DFT results

When KFeMo2O8 (space group P-3m1) is calculated with r2SCAN+U, the dE_g/dP is 13.7 meV/GPa, the calculated dE_g/d ln V is -0.46 eV, the calculated direct-gap volume deformation potential aV is -0.47 eV, the log-log slope of magnetic moment versus volume is 0.02 and the bulk modulus under hydrostatic loading is 33.7 GPa.

We ran DFT-r2SCAN on Ca3TeO4Br2 (space group Amm2) and found that its dE_g/dP is -54.3 meV/GPa, its calculated dE_g/d ln V is 2.02 eV, its calculated direct-gap volume deformation potential aV is 1.78 eV and its bulk modulus under hydrostatic loading is 37.2 GPa.

We ran r2SCAN+rVV10 on C14H18Cl2N2Pd (space group P-1) and found that its dE_g/dP is 36.6 meV/GPa, its calculated dE_g/d ln V is -0.39 eV, its calculated direct-gap volume deformation potential aV is -0.53 eV and its bulk modulus under hydrostatic loading is 10.8 GPa.

We ran r2SCAN+rVV10 on NbAsO4 (space group P-1) and found that its dE_g/dP is -81.9 meV/GPa, its calculated dE_g/d ln V is 1.90 eV, its calculated direct-gap volume deformation potential aV is 2.18 eV and its bulk modulus under hydrostatic loading is 23.2 GPa.

We ran DFT-r2SCAN on Cu2BiKF8 (space group I422) and found that its dE_g/dP is 7.3 meV/GPa, its calculated dE_g/d ln V is -0.46 eV, its calculated direct-gap volume deformation potential aV is -0.46 eV, its log-log slope of magnetic moment versus volume is 0.00 and its bulk modulus under hydrostatic loading is 62.1 GPa.

When BaSc2O7B2 (space group R32) is calculated with DFT-r2SCAN, the dE_g/dP is 32.1 meV/GPa, the calculated dE_g/d ln V is -2.44 eV, the calculated direct-gap volume deformation potential aV is -2.44 eV and the bulk modulus under hydrostatic loading is 76.0 GPa.

When YSbTe (space group Pnma) is calculated with r2SCAN+rVV10, the dE_g/dP is -29.0 meV/GPa, the calculated dE_g/d ln V is 1.88 eV, the calculated direct-gap volume deformation potential aV is 1.34 eV and the bulk modulus under hydrostatic loading is 64.7 GPa.

When Ta3Se2 (space group Aem2) is calculated with r2SCAN+rVV10, the dE_g/dP is -2.7 meV/GPa, the calculated dE_g/d ln V is 0.25 eV, the calculated direct-gap volume deformation potential aV is 0.25 eV and the bulk modulus under hydrostatic loading is 92.5 GPa.

When GaNa3B4O9 (space group P21/m) is calculated with DFT-r2SCAN, the dE_g/dP is 78.7 meV/GPa, the calculated dE_g/d ln V is -4.77 eV, the calculated direct-gap volume deformation potential aV is -4.77 eV and the bulk modulus under hydrostatic loading is 60.6 GPa.

When Aurivillius-phase Ta2Bi2CaO9 (space group Cmc21) is calculated with DFT-r2SCAN, the dE_g/dP is 7.5 meV/GPa, the calculated dE_g/d ln V is -0.61 eV, the calculated direct-gap volume deformation potential aV is -0.65 eV and the bulk modulus under hydrostatic loading is 81.6 GPa.

We ran r2SCAN+U on MgCr2O2(PO4)2 (space group P-1) and found that its dE_g/dP is 8.5 meV/GPa, its calculated dE_g/d ln V is -1.01 eV, its calculated direct-gap volume deformation potential aV is -0.33 eV, its log-log slope of magnetic moment versus volume is 0.67 and its bulk modulus under hydrostatic loading is 119 GPa.

When Ba2ZnSi2S7 (space group C2/c) is calculated with r2SCAN+rVV10, the dE_g/dP is 32.7 meV/GPa, the calculated dE_g/d ln V is -1.43 eV, the calculated direct-gap volume deformation potential aV is -0.88 eV and the bulk modulus under hydrostatic loading is 43.7 GPa.

We ran r2SCAN+rVV10 on GaInBa2S5 (space group Cmc21) and found that its dE_g/dP is -1.5 meV/GPa, its calculated dE_g/d ln V is 0.07 eV, its calculated direct-gap volume deformation potential aV is -0.35 eV and its bulk modulus under hydrostatic loading is 48.0 GPa.

When tungsten bronze Nb5LaK2O15 is calculated with DFT-r2SCAN, the dE_g/dP is 14.0 meV/GPa, the calculated dE_g/d ln V is -2.34 eV, the calculated direct-gap volume deformation potential aV is -1.70 eV and the bulk modulus under hydrostatic loading is 167 GPa.

We ran r2SCAN+U on Sr2Ni3F10 (space group C2/m) and found that its dE_g/dP is 12.4 meV/GPa, its calculated dE_g/d ln V is -1.05 eV, its calculated direct-gap volume deformation potential aV is -0.76 eV, its log-log slope of magnetic moment versus volume is 0.01 and its bulk modulus under hydrostatic loading is 84.5 GPa.

We ran r2SCAN+rVV10 on C9H13NO6S (space group P21) and found that its dE_g/dP is -48.7 meV/GPa, its calculated dE_g/d ln V is 1.02 eV, its calculated direct-gap volume deformation potential aV is 0.95 eV and its bulk modulus under hydrostatic loading is 20.9 GPa.